DFT results

Ni2InAuSn2 (space group P-4m2) was studied in r²SCAN, where its unit cell volume equals 112.8 Å³, its number of atoms in the cell equals 6 and its volume per atom equals 18.80 Å³.
MgAl2O4 spinel (space group Fd-3m) was studied in r²SCAN, where its unit cell volume equals 530.3 Å³ and its number of atoms in the cell equals 56.
SrPd2Si2 (space group I4/mmm) was studied in r²SCAN, where its unit cell volume equals 185.1 Å³, its number of atoms in the cell equals 10 and its volume per atom equals 18.51 Å³.
Within SevenNet-l3i5 (machine-learned potential), C-type Lu2Si2O7 is found to have a unit cell volume (22 atoms) of 279.4 Å³.
BN (space group Fmm2, no. 42) was studied in LDA, where its unit cell volume equals 69.94 Å³ and its number of atoms in the cell equals 8.
CsCoO2 (space group I-42d, no. 122) was studied in r²SCAN, where its unit cell volume equals 283.7 Å³ and its number of formula units Z equals 4.
Within r²SCAN, V4GaO8 (space group F-43m, no. 216) is found to have a unit cell volume (Z = 4) of 523.2 Å³.
RhPt2Mg3 (space group P4/mmm, no. 123) was studied in optB88-vdW, where its unit cell volume (Z = 1) equals 93.93 Å³ and its volume per atom equals 15.66 Å³.
Rb2Li4Br5Cl (space group C2, no. 5) was studied in vdW-DF-cx, where its unit cell volume (24 atoms) equals 651.6 Å³ and its volume per atom equals 27.15 Å³.
Within GGA-PBEsol, BaPbSn2Se6 (space group P4/mmm, no. 123) is found to have a unit cell volume (10 atoms) of 288.0 Å³.
PtAu2CrO6 (space group Pc, no. 7) was studied in r²SCAN+U, where its unit cell volume equals 984.8 Å³ and its number of atoms in the cell equals 80.
Within r²SCAN+rVV10, InBN2 (space group P-6m2, no. 187) is found to have a unit cell volume (4 atoms) of 60.10 Å³.